1. ZnSiN2(100) on MgV2O6(001): r²SCAN+rVV10 with HSE06 band edges valence offset (film less substrate) 1.17 eV, conduction offset (film less substrate) 2.07 eV
2. BiGa4Au3Sr2 (P-4m2): r2SCAN electrons per atom (filled shells, Bi 6s) 1.7, band centre from the Fermi level (filled shells, Bi 6s) -11.22 eV, electrons per atom (filled shells, Bi 6p) 3.3, band centre from the Fermi level (filled shells, Bi 6p) -3.84 eV
3. bismuth scandate (C2/c): r2SCAN mean Bader basin volume (Bi) 19.3 Å³, mean Bader basin volume (Sc) 8.4 Å³, mean Bader basin volume (O) 13.7 Å³
4. ZnPbBaO2Br2 (Cm): r2SCAN density 6.089 g/cm³, mean distance to the nearest neighbour 2.363 Å, lattice constant a 11.70 Å, lattice constant b 4.093 Å, lattice constant c 8.024 Å, β of the conventional cell 121.4 °
5. Be2Si2Sb3P (C2): PBEsol, with the gap widened to HSE06's electronic permittivity with the gap widened to HSE06's 11.6, static permittivity with the gap widened to HSE06's 12.3
6. TcNbSi (P-62m): r2SCAN interband ε2 (0.5 eV) 55, interband ε2 (0.75 eV) 43, interband ε2 (1 eV) 31, interband ε2 (1.25 eV) 19, interband ε2 (1.5 eV) 17, interband ε2 (2 eV) 32
7. Ga2Co2Mg (P4/mbm): r2SCAN mean Bader charge (Mg) 1.55 e, mean Bader charge (Co) -0.58 e, mean Bader charge (Ga) -0.20 e
8. Rb3In3RuO8 (R-3m): HSE06 theoretical least direct gap 2.10 eV
9. Cmcm YGe3(001) on P-6m2 InSe(0001): r²SCAN+rVV10 shortest distance across 3.01 Å, interface dipole -0.24 eV
10. V3Te2Se4 (Cm), uniaxial [010] strain of +2%: rev-vdW-DF2 volume 21 Å³ per atom
11. Te6O11Cl2 (Cmcm): r²SCAN+rVV10 field gradient Vzz (Cl) -4.97 ×10²¹ V/m², field gradient's asymmetry (Cl) 0.28, quadrupole coupling size (Cl) 9.83 MHz, highest NQR line (Cl) 4.98 MHz
12. HfFeSbO6(100) surface (P42nm), 3 O termination above FeHfSb: r²SCAN+U surface energy 1.4 J/m²